Simulation summary

Task: estimate the r2SCAN+U+rVV10 result for Rb<sub>2</sub>WCl<sub>4</sub>F<sub>2</sub> in C2/m.
Answer: electron effective mass m* 25.00 m0

Task: estimate the rev-vdW-DF2 result for Ge4SnS4Te in R3m (remark: doubtful: the gap is so narrow that the bands may be inverted).
Answer: electron effective mass m* 0.38 m0

Q: What does TASK give for Cd6S5Se in Pmm2?
A: The electron effective mass m* is 0.20 m0.

Task: estimate the r2SCAN+U result for Ca<sub>5</sub>FeO<sub>6</sub> in C2/m.
Answer: electron effective mass m* 1.10 m0

Task: estimate the r2SCAN+rVV10 result for C<sub>8</sub>H<sub>5</sub>CuN<sub>2</sub>O<sub>2</sub> in P2<sub>1</sub>/c.
Answer: electron effective mass m* 1.80 m0

Q: What does DFT (PBEsol) give for PbSbSe2I in C2/m (under 6 GPa)?
A: The electron effective mass m* is 0.20 m0.

Task: estimate the TASK result for CsRbNaAs in P6<sub>3</sub>mc.
Answer: electron effective mass m* 0.29 m0

Task: estimate the r2SCAN+rVV10 result for SnSe in R3m.
Answer: electron effective mass m* 0.10 m0

Q: What does r2SCAN+rVV10 give for Fr<sub>2</sub>AgScCl<sub>6</sub> in Fm-3m?
A: The electron effective mass m* is 11.00 m0.

Task: estimate the DFT (r2SCAN) result for CaC<sub>2</sub>O<sub>4</sub> in Pmna.
Answer: electron effective mass m* 4.90 m0

Task: estimate the hybrid DFT (HSE06) result for Rb<sub>2</sub>TeBr<sub>2</sub>Cl<sub>2</sub>I<sub>2</sub> in C2/m (ε_[010] = -3%, uniaxial) (remark: doubtful).
Answer: electron effective mass m* 0.55 m0

Task: estimate the DFT (LDA) result for Al3NPAs in Imm2.
Answer: electron effective mass m* 0.16 m0

Task: estimate the DFT (PBEsol) result for GaB<sub>4</sub>AsSb<sub>4</sub> in R3m.
Answer: electron effective mass m* 0.31 m0

Task: estimate the DFT (r2SCAN) result for Li3TbY2Se6 in C2/m.
Answer: electron effective mass m* 0.46 m0

Q: What does GLLB-SC give for BaSr3SeTe3 in Amm2 (+2% biaxial strain in the (010) plane, other dimensions held) (remark: doubtful)?
A: The electron effective mass m* is 0.40 m0.

Task: estimate the r2SCAN+D3(BJ) result for CS<sub>14</sub> in R-3m (at 1.5 GPa) (remark: doubtful).
Answer: electron effective mass m* 0.53 m0

Q: What does mTASK give for C<sub>11</sub>H<sub>15</sub>CuCl<sub>2</sub>N<sub>2</sub>O<sub>2</sub> in P1 (at 1 GPa) (remark: doubtful)?
A: The electron effective mass m* is 6.26 m0.

Task: estimate the r2SCAN+rVV10 result for BaNdAgTe2Se in Cmcm.
Answer: electron effective mass m* 0.53 m0

Q: What does r2SCAN+U+rVV10 give for KFeRhCl<sub>6</sub> in P312?
A: The electron effective mass m* is 6.90 m0.

Task: estimate the r2SCAN+rVV10 result for K<sub>3</sub>Na<sub>2</sub>SnAs<sub>3</sub> in Cmce.
Answer: electron effective mass m* 0.20 m0

Task: estimate the DFT (r2SCAN) result for ScIn<sub>2</sub>AlN<sub>4</sub> in P2/m.
Answer: electron effective mass m* 0.18 m0

Q: What does DFT (PBEsol) give for NaSr<sub>2</sub>InI<sub>4</sub>Br<sub>2</sub> in P1?
A: The electron effective mass m* is 0.88 m0.

Task: estimate the r2SCAN+rVV10 result for Cs<sub>2</sub>CoNbS<sub>4</sub> in P-1.
Answer: electron effective mass m* 2.60 m0

Task: estimate the r2SCAN+rVV10 result for NaSmMgCl<sub>6</sub> in P-31c.
Answer: electron effective mass m* 2.30 m0